Simulation summary

1. Ba<sub>4</sub>Pt<sub>8</sub>AsP<sub>3</sub> (C222): OFR2 unit cell volume (32 atoms) 835.6 Å³
2. NbNiIr (Ama2): r²SCAN cell volume (12 atoms) 171.8 Å³
3. Ga5AlAs6 (P31m): GFN1-xTB (tight binding) conventional cell volume 283.4 Å³, number of atoms in the cell 12, volume per atom 23.62 Å³
4. ThTi<sub>2</sub>O<sub>6</sub> (P-31m): r2SCAN+rVV10 unit cell volume (9 atoms) 112.1 Å³
5. Ni<sub>7</sub>O<sub>8</sub> (Fm-3m): r2SCAN+U unit-cell volume 571.2 Å³, number of formula units Z 4, volume per atom 9.520 Å³
6. BaCN<sub>2</sub> (C2/m): r2SCAN+rVV10 volume of the unit cell (8 atoms) 159.7 Å³
7. Ti<sub>5</sub>CN<sub>4</sub> (R-3m): PET-OMAD-S (machine-learned potential) unit-cell volume (hexagonal axes) 281.8 Å³, number of atoms in the cell 30
8. Li<sub>2</sub>ZnIn<sub>2</sub>S<sub>5</sub> (P-1): r2SCAN+rVV10 unit cell volume (20 atoms) 358.6 Å³
9. NaPb<sub>2</sub>YBr<sub>8</sub> (P2/m): r2SCAN+rVV10 unit-cell volume (12 atoms) 405.7 Å³, volume per atom 33.81 Å³
10. K<sub>2</sub>Hg<sub>3</sub>Ge<sub>2</sub>Te<sub>8</sub> (C2): r2SCAN+rVV10 cell volume (30 atoms) 1066 Å³
11. antiperovskite La<sub>3</sub>InC: GGA-PBEsol unit cell volume (5 atoms) 137.8 Å³
12. ScHfN<sub>2</sub> (P6<sub>3</sub>/mmc): r²SCAN unit cell volume (16 atoms) 183.4 Å³
13. ZrPt2Ga (P63/mmc): r²SCAN cell volume (8 atoms) 137.7 Å³
14. V (P6<sub>3</sub>/mmc): MS0 unit-cell volume 54.77 Å³, number of atoms in the cell 4
15. MnAu<sub>2</sub>Ga (Fm-3m): MACE-MPA-0 (machine-learned potential) unit cell volume 268.1 Å³, number of atoms in the cell 16
16. rock-salt CdS (Fm-3m): PBE+D3(BJ) cell volume V 158.7 Å³, number of formula units Z 4
17. Pd<sub>3</sub>Au<sub>3</sub>Ag<sub>3</sub>In<sub>4</sub>Sn<sub>2</sub> (R3): r²SCAN conventional cell volume (hexagonal axes, Z = 3) 904.2 Å³
18. Mg<sub>5</sub>SnS<sub>4</sub>Te<sub>2</sub> (P3m1): HSE conventional cell volume (Z = 1) 333.3 Å³, volume per atom 27.78 Å³
19. Mg<sub>3</sub>ZnS<sub>4</sub> (P-1): MACE-MPA-0 (machine-learned potential) unit cell volume 139.5 Å³, number of atoms in the cell 8
20. Cs<sub>2</sub>KCrCl<sub>5</sub> (I4/mcm): GGA-PBE conventional cell volume (Z = 4) 1301 Å³, volume per atom 36.15 Å³
21. Mn<sub>4</sub>Zn<sub>3</sub>GaGe<sub>4</sub> (Amm2): GGA-PBEsol unit-cell volume (Z = 2) 341.7 Å³, volume per atom 14.24 Å³
22. GeBi2Se2Te2 (I-4m2): WC unit-cell volume (Z = 2) 430.2 Å³
23. TiNb<sub>3</sub>Fe<sub>4</sub>Al<sub>16</sub> (P4/mmm): r²SCAN unit cell volume 352.8 Å³, number of formula units Z 1
24. Zn<sub>3</sub>SnO<sub>5</sub> (Pmn2<sub>1</sub>): r2SCAN+rVV10 volume of the conventional unit cell (Z = 2) 209.3 Å³